DFT results

With r²SCAN+rVV10, we obtain for Ba3Hf2O7 [#139] a lattice thermal conductivity κa at room temperature from r2SCAN BTE calculations of 5.21 W m-1 K-1, a BTE-calculated b-direction phonon thermal conductivity κph at room temperature in r2SCAN of 5.21 W m-1 K-1, a c-axis κ_lat at room temperature from first-principles Boltzmann transport (r²SCAN) of 2.75 W m-1 K-1, a phonon mean free path at 50% cumulative lattice thermal conductivity at room temperature (BTE, r2SCAN) of 16.8 nm, an isotopically pure average lattice thermal conductivity at room temperature (r2SCAN, BTE) of 4.40 W m-1 K-1 and a four-phonon scattering rate of heat-carrying phonons normalized to their total rate at room temperature (Boltzmann equation, r2SCAN functional) of 15.0 %.